Computed values

According to r2SCAN+rVV10, MgCsSbTe3 (space group P21/m, #11) has a unit-cell volume (12 atoms) of 467.6 Å³.
At the r2SCAN+rVV10 level, Pb2TlCl7 (space group C2/m, #12) shows a unit cell volume (20 atoms) of 550.4 Å³.
At the r²SCAN level, ZnNi2La2 (space group Immm, #71) shows a volume of the unit cell of 203.4 Å³, a number of atoms in the cell of 10 and a volume per atom of 20.34 Å³.
At the PBEsol level, OsTa5 (space group P4/mmm, #123) shows a cell volume V (Z = 1) of 101.6 Å³.